{"compound": "GeIn2MgN4", "space_group": "I-42m, tetragonal", "method": "DFT-r2SCAN", "net spin moment [μB/atom]": 0.00}
{"compound": "Ga9Lu3Pd2", "space_group": "Immm, orthorhombic", "method": "DFT-r2SCAN", "mean Bader charge on lutetium atoms [e]": 1.58, "mean Bader charge on palladium atoms [e]": -0.86, "mean Bader charge on gallium atoms [e]": -0.34}
{"compound": "H3KO6Se2", "space_group": "Pbcn, orthorhombic", "method": "r²SCAN with spin–orbit coupling", "spin splitting of the valence band [meV]": 0.00, "valence-band linear Rashba/Dresselhaus spin-splitting coefficient [eV Å]": 0.00, "conduction-electron spin splitting [meV]": 0.00, "coefficient α of the linear-in-k spin splitting in the conduction band [eV Å]": 0.00}
{"compound": "Ba3Zr2O7", "space_group": "I4/mmm", "system": "interstitial H", "method": "r²SCAN with HSE06 band edges", "charge-state transition level (+1/−1) referenced to the VBM [eV]": 3.29, "charge-state transition level (+1/−1) under the CBM [eV]": 1.39}
{"compound": "CoIrSi2Sr2", "space_group": "P-4m2, tetragonal", "system": "Fe incorporated on the Ir sublattice, site fraction 1/4", "method": "MS1", "remark": "doubtful: it includes the strain energy of another functional's geometry", "substitutional energy [eV]": 1.45}
{"compound": "MgPtF6", "space_group": "R-3", "method": "DFT-r2SCAN", "specific heat capacity at constant volume cV (T = 298 K) [J/g·K]": 0.477}
{"compound": "AlBiO3", "space_group": "C2/c, monoclinic", "method": "DFT-r2SCAN", "calculated lowest direct bandgap [eV]": 2.90, "calculated band gap with SOC [eV]": 2.42}
{"compound": "Ag2AlS4Zn", "space_group": "I-4, tetragonal", "method": "DFT-r2SCAN", "per-atom electron population of the occupied Ag(4d) states": 9.7, "occupied Ag 4d band centre relative to EF [eV]": -3.16, "per-atom electron population of the occupied Zn(3d) states": 10, "occupied Zn 3d band centre relative to EF [eV]": -6.35, "per-atom electron population of the occupied Al(3p) states": 1.6, "per-atom electron population of the occupied S(3p) states": 4.9}
{"compound": "AsCuSr", "space_group": "P63/mmc, hexagonal", "system": "As interstitial, at the allowed chemical potentials that minimize its formation energy", "method": "r²SCAN with HSE06 band edges", "remark": "further charges may be stable", "formation energy (EF = Eg/2) [eV]": 1.53}
{"compound": "Sb4Se3", "space_group": "R-3m, rhombohedral", "system": "under an applied pressure of 3 GPa", "method": "DFT (LDA)", "softest optical mode frequency at q = 0 (negative if unstable) [1/cm]": 47.35}
{"compound": "amorphous 60.4In2O3-12.6Ga2O3-19.8ZnO-7.2Al2O3 (mol%)", "method": "r²SCAN+rVV10", "remark": "a learned potential made the glass", "Cahill-Pohl minimum thermal conductivity at 300 K [W/m·K]": 0.93, "Cahill minimum lattice thermal conductivity κ_min at high temperature [W/m·K]": 1.0, "longitudinal wave velocity [km/s]": 5.08, "transverse sound velocity vt [km/s]": 2.59}
{"compound": "BaMoSe6Sr2", "space_group": "I41/acd, tetragonal", "method": "DFT-r2SCAN", "net spin moment [μB/atom]": 0.00}
{"compound": "Al3RuC3", "space_group": "R-3m, rhombohedral", "system": "random solid solution", "method": "DFT-r2SCAN", "ΔHf [eV per atom]": 0.12}
{"compound": "CrCsPuS3", "space_group": "Cmcm, orthorhombic", "method": "r²SCAN+rVV10", "modulus of the Cr atomic spin moment with SO coupling [Bohr magnetons]": 3.32, "modulus of the Pu atomic spin moment with SO coupling [Bohr magnetons]": 4.46, "net μ_spin (SOC) [μB per formula unit]": 8.85}
{"compound": "Cu3HgS3Te", "space_group": "P3m1, trigonal", "method": "MACE-MPA-0 (machine-learned potential)", "ΔHf [eV per atom]": -0.11}
{"compound": "wurtz-stannite Cu2HgSe4Si", "system": "n-type carriers", "method": "HSE06 with spin–orbit coupling", "thermoelectric power at 600 K and a carrier density of 1e+18 cm⁻³ [uV/K]": -322, "thermoelectric power at 600 K and a carrier density of 1e+19 cm⁻³ [uV/K]": -146, "thermoelectric power at 600 K and a carrier density of 1e+20 cm⁻³ [uV/K]": -50}
{"compound": "Cs6OBr4", "space_group": "R-3c", "method": "DFT-HSE06", "calculated band gap Eg [eV]": 3.05}
{"compound": "Ge2O7ThYb", "space_group": "C2, monoclinic", "method": "DFT-r2SCAN", "NN Ge–O separation [Å]": 1.75, "NN Th–O separation [Å]": 2.31, "NN Yb–O separation [Å]": 2.31}
{"compound": "O12Sn3Sr4V", "space_group": "Fmmm, orthorhombic", "method": "r²SCAN+U shifted to the HSE06 gap", "refractive index n along [100] at λ = 589 nm": 1.97, "index of refraction for b-polarized light (589 nm)": 2.00, "c-axis refractive index at 589 nm": 1.99}
{"compound": "CuLa2O6Pd", "space_group": "R-3, rhombohedral", "method": "DFT-PBEsol", "calculated band gap Eg [eV]": 0.00}
{"compound": "Cd2Te3Zn", "space_group": "Cc, monoclinic", "system": "Cd interstitial", "method": "r²SCAN+rVV10 with HSE06 band edges", "remark": "further charges may be stable", "charge-state transition level (+2/+1) referenced to the VBM [eV]": 1.33, "charge-state transition level (+2/+1) under the CBM [eV]": 0.43, "charge-state transition level (+1/0) referenced to the VBM [eV]": 1.40, "charge-state transition level (+1/0) under the CBM [eV]": 0.36}
{"compound": "HfN4NbSc2", "space_group": "P2/m, monoclinic", "method": "DFT-r2SCAN", "C44 [GPa]": 189, "C55 [GPa]": 189, "C66 [GPa]": 175, "C15 [GPa]": -26.2, "C25 [GPa]": 28.7, "C35 [GPa]": -0.5}
{"compound": "O12P3RbSn2", "space_group": "R-3, rhombohedral", "system": "holes", "method": "HSE06 with spin–orbit coupling", "remark": "The holes are so heavy that they may hop rather than move in bands, which the calculation assumes", "thermoelectric power at 300 K and a carrier density of 1e+18 cm⁻³ [uV/K]": 788, "thermoelectric power at 300 K and a carrier density of 1e+19 cm⁻³ [uV/K]": 589, "thermoelectric power at 300 K and a carrier density of 1e+20 cm⁻³ [uV/K]": 390, "thermoelectric power at 300 K and a carrier density of 1e+21 cm⁻³ [uV/K]": 188}
{"compound": "AsBaFIr", "space_group": "P4/nmm, tetragonal", "method": "DFT-r2SCAN", "remark": "metallic, and in good metals electrons carry most of the heat", "B/G": 1.82, "longitudinal acoustic velocity [km/s]": 4.17, "transverse elastic wave velocity vt [km/s]": 2.35, "mean sound speed [km/s]": 2.61, "T_Debye [K]": 285, "glass limit of κ_lat [W/m·K]": 0.66}